Crystal; Symmetry; Functional; Unit cell volume [Å³]; Number of formula units Z
tetragonal GaCd2AgSe4; I-42m; PBEsol; 419.6; 2